moncheite (platinum ditelluride) by rev-vdW-DF2 -> unit-cell volume (3 atoms) 75.12 Å³
MgScCu2 (space group P63/mmc, No. 194) by PBEsol -> unit-cell volume 129.9 Å³, number of formula units Z 2
Hg2SiGe2 (space group Cm, No. 8) by PET-OMAD-S (machine-learned potential) -> volume of the unit cell 468.5 Å³, number of atoms in the cell 20, volume per atom 23.43 Å³
SrCaSn2O6 (space group P4/mmm, No. 123) by rigid-ion Morse (force field) -> unit cell volume 132.0 Å³, number of atoms in the cell 10
GaBP2 (space group P-4m2, No. 115) by LDA -> unit cell volume 61.48 Å³, number of atoms in the cell 4
Ta5Nb3O12 (space group P1, No. 1) by SevenNet-l3i5+D3(BJ) (machine-learned potential) -> cell volume 275.1 Å³, number of formula units Z 1
KNaAg2Se2 (space group P-3m1, No. 164) by r²SCAN -> conventional cell volume (6 atoms) 147.1 Å³
NdYIn2Al4 (space group P4/mmm, No. 123) by PBEsol -> unit cell volume 166.7 Å³, number of atoms in the cell 8
Hf2SiN (space group P63/mmc, No. 194) by TM -> unit cell volume 116.1 Å³, number of atoms in the cell 8
LiNpBi (space group P4/nmm) by r²SCAN -> unit cell volume (6 atoms) 157.7 Å³
YRuZn (space group P-6m2) by vdW-DF2 -> cell volume V (Z = 1) 62.39 Å³
indium antimonide (InSb) by r²SCAN -> conventional cell volume 282.1 Å³, number of formula units Z 4
KCu4S3 (space group P4/mmm, No. 123) by r²SCAN -> unit cell volume 138.3 Å³, number of formula units Z 1, volume per atom 17.29 Å³
Ti2Mo2Ru (space group I4/mmm, No. 139) by mBEEF -> unit-cell volume (10 atoms) 149.7 Å³, volume per atom 14.97 Å³
ScBiO3 (space group P-1) by PBEsol -> conventional cell volume 285.9 Å³, number of formula units Z 4
Ag3PO4 (space group P-43n) by MACE-MPA-0+D3(BJ) (machine-learned potential) -> cell volume 222.1 Å³, number of atoms in the cell 16
TaVO5 (space group Pm) by PBE -> unit-cell volume 90.95 Å³, number of atoms in the cell 7
cubic boron arsenide by PET-OMat-S+D3(BJ) (machine-learned potential) -> unit cell volume (Z = 4) 108.7 Å³
HgZn2S3 (space group P3m1, No. 156) by PBEsol -> cell volume V (Z = 1) 127.0 Å³
aluminum nitride (AlN) by MACE-MPA-0+D3(BJ) (machine-learned potential) -> volume of the conventional unit cell (Z = 2) 41.68 Å³
Al2GeSiAs2O12 (space group Cmm2, No. 35) by r²SCAN -> unit cell volume 316.1 Å³, number of formula units Z 2, volume per atom 8.780 Å³
TaNi (space group P4/nmm, No. 129) by r²SCAN+rVV10 -> cell volume V 56.51 Å³, number of atoms in the cell 4, volume per atom 14.13 Å³
Sr2OTe (space group R-3m, No. 166) by LDA -> cell volume V (hexagonal axes) 292.0 Å³, number of formula units Z 3
CSi2 (space group I-4m2) by r²SCAN -> unit cell volume 156.4 Å³, number of formula units Z 4
arsenic trisulfide (As2S3) (space group Pnma, No. 62) by r²SCAN+rVV10 -> unit cell volume (20 atoms) 440.0 Å³
In2Ga3N5 (space group R3m, No. 160) by r²SCAN -> unit cell volume (hexagonal axes) 392.4 Å³, number of atoms in the cell 30
face-centered cubic lead by PBEsol -> unit cell volume (4 atoms) 120.4 Å³
Pb2ThSe4 (space group I-42d, No. 122) by r²SCAN+rVV10 -> cell volume V (Z = 4) 745.1 Å³
Ti6ZnSb2 (space group P-62m, No. 189) by r²SCAN -> unit cell volume 161.5 Å³, number of atoms in the cell 9
FeB (space group I41/amd) by r²SCAN -> unit cell volume 130.6 Å³, number of atoms in the cell 16
RuIrSiP (space group Pmn21, No. 31) by r²SCAN -> unit cell volume (8 atoms) 110.1 Å³
Ca2YNbO6 (space group P21/c) by r²SCANh -> unit cell volume 259.8 Å³, number of atoms in the cell 20, volume per atom 12.99 Å³